1. C15H10BrClO (P-1, no. 2): r²SCAN+rVV10 shifted to the HSE06 gap lowest photon energy with direct absorption coefficient α_dir ≥ 10 μm⁻¹ 3.12 eV, α at 589 nm (direct transitions only) 0.00 per μm, limiting efficiency of a 0.5-micrometre-thick solar cell based on the direct absorption spectrum 4.3 %
2. Al0.4375Ga0.5625N/Al0.875Ga0.125N on AlN(0001): HSE06+SOC conduction band step from Al0.4375Ga0.5625N to Al0.875Ga0.125N 0.632 eV, calculated Eg(Al0.4375Ga0.5625N) 4.265 eV, calculated Eg(Al0.875Ga0.125N) 5.327 eV
3. Pmc21 ScAlN2(010) [wurtzite (10-10)] on Fm-3m CaO(100): r²SCAN+rVV10 interfacial work of separation 1.40 J m-2, minimum interfacial distance 2.16 Å, interface dipole potential 0.83 eV
4. V8GaMg7O16 (P-1, no. 2): r²SCAN maximum local magnetic moment 2.07 μB, net magnetization 0.00 T, abs(P(EF)) 0.00 %, energy gain of the FM state over the most stable alternative spin configuration -246 meV per magnetic atom
5. ordered In0.5Al0.5As (R3m, no. 160): r²SCAN+rVV10 and r²SCAN C11 121 GPa, C12 43.9 GPa, C13 37.0 GPa, C33 133 GPa, C44 30.8 GPa, C14 -10.7 GPa
6. In3Ag7 (C2/m, no. 12): r²SCAN bulk modulus B0 87 GPa
7. RhNiSc6 (I4/mmm, no. 139): r²SCAN density of states at the Fermi level 0.75 per eV per atom
8. K4Si23 (Pm-3n, no. 223): LDA heat of formation -0.07 eV/atom
9. CsVS2O8 (P-3, no. 147): r²SCAN+U and HSE06 strongest infrared line wavenumber 1025 cm⁻¹, absolute infrared intensity of the most intense band 5621 km/mol, total infrared intensity 9932 km/mol, highest infrared-active longitudinal optical mode frequency 1273 cm⁻¹
10. SnIn2S (I-42d, no. 122), +1.5% equibiaxial strain in (001): r²SCAN calculated E_gap 0.00 eV
11. InPbTlCl6 (P312, no. 149): r²SCAN+rVV10 Tl 6s electron count per atom (filled states) 2.0, DOS-weighted average of E − E_VBM over occupied Tl 6s states -2.76 eV, Tl 6p electron count per atom (filled states) 0.7, Pb 6s electron count per atom (filled states) 2.0, DOS-weighted average of E − E_VBM over occupied Pb 6s states -5.84 eV, Pb 6p electron count per atom (filled states) 1.2
12. Pd7Ge2Si2 (P3m1): LAK (remark: doubtful: it includes the strain energy of another functional's geometry) heat of formation -0.28 eV/atom
13. rhombohedral AlBiO3: r²SCAN E_hull 53 meV atom⁻¹, cohesive energy 5.14 eV/atom, ρ 8.47 g/cm³, formation energy with SOC -2.168 eV/atom [experimental value: density 8.201 g/cm³ (perovskite, from unit-cell volume)]
14. GaCu3Zr4 (Pmm2, no. 25): r²SCAN C11 148 GPa, C12 98.3 GPa, C13 95.9 GPa, C22 194 GPa, C23 95.1 GPa, C33 201 GPa
15. KAu2P (I-42d): r²SCAN volume per atom 30.6 Å³ per atom
16. CsGdMnTe3 (Cmcm): r²SCAN+rVV10 Gd-projected spin moment magnitude from a calculation with spin-orbit coupling 7.00 μB, Mn-projected spin moment magnitude from a calculation with spin-orbit coupling 4.27 μB
17. InIr4La2As3 (P-4m2, no. 115): r²SCAN unscreened plasma energy of the conduction electrons 3.41 eV, smallest eigenvalue of the unscreened plasma frequency tensor 3.12 eV, lowest plasmon energy 15.65 eV, opaque-surface solar absorptance α_sol 50 %, visible transmittance T_vis at a film thickness of 10 nm 27 %, spectral width of the hyperbolic regime 0.00 eV
18. In5Co2Mg (P42/m, no. 84): r²SCAN+SOC spin-only saturation magnetization μ₀M_s 0.07 T
19. InCrZrS3 (Cmcm): r²SCAN In 5s electron count per atom (filled states) 1.7, centroid of the occupied In 5s PDOS (EF = 0) -4.55 eV, In 5p electron count per atom (filled states) 1.2, Cr 3d electron count per atom (filled states) 4.9, centroid of the occupied Cr 3d PDOS (EF = 0) -2.40 eV, Zr 4d electron count per atom (filled states) 2.7
20. Al4Mg (Immm, no. 71): r²SCAN unscreened plasma energy of the conduction electrons 10.44 eV, smallest eigenvalue of the unscreened plasma frequency tensor 10.10 eV, lowest plasmon energy 14.95 eV, −ε′/ε″ (633 nm) 1.8, opaque-surface solar absorptance α_sol 11 %, visible transmittance T_vis at a film thickness of 10 nm 9 %
21. C22H28I2N4O2PtS2 (P-1, no. 2): r²SCAN+rVV10 N 2p electron count per atom (filled states) 3.4, DOS-weighted average of E − E_VBM over occupied N 2p states -6.22 eV, H 1s electron count per atom (filled states) 0.7, DOS-weighted average of E − E_VBM over occupied H 1s states -5.74 eV, Pt 5d electron count per atom (filled states) 8.9, DOS-weighted average of E − E_VBM over occupied Pt 5d states -2.08 eV
22. NpBiLi2Te4 (P2/m, no. 10): r²SCAN+rVV10 energy offset ΔE to the next same-spin valence band 0.10 eV
23. C10H12MnN2O8S2 (P21/c, no. 14): r²SCAN+rVV10 E_hull 204 meV atom⁻¹, cohesive energy 4.77 eV/atom, ρ 1.97 g/cm³
24. CuAgP2S6 (C2/c, no. 15): r²SCAN heat of formation -0.19 eV/atom
25. Al2LuLaO6 (P4/mmm, no. 123): GGA-PBEsol electron effective mass 0.49 m₀
26. RhIrMo2 (Pmm2, no. 25), neutral vacant molybdenum site (site 2 of 2), 32-atom cell, μi = μi(pure element): r²SCAN formation energy E_f 2.98 eV
27. Sn5CaSr2 (Cmcm, no. 63), (110) surface, Sn-terminated, with Sn and 2 Sr beneath: r²SCAN perpendicular relaxation of the outermost tin atoms away from the slab's central plane 0.17 Å
28. C12H14N10O (P-1, no. 2): r²SCAN+rVV10 shifted to the HSE06 gap long-wavelength index of refraction 1.80, high-frequency relative permittivity 3.23, RI at 589 nm 1.85, static electronic birefringence 0.339, birefringence at 589 nm 0.377, Abbe number 21
29. TaBa2Li3N4 (C2/c, no. 15): r²SCAN static k value 17.3
30. Nb8Ge (Fmmm, no. 69): r²SCAN real dielectric function ε1(633 nm) -7.9, ε2 at 633 nm 24
31. ordered NiSb1.5As0.5 (Pm, no. 6): HSE06 calculated E_gap 0.00 eV
32. BiMgVO5 (P21/c), (010) surface, ending in O over O, from the bulk band edges: r²SCAN surface ionization potential (IP) 8.17 eV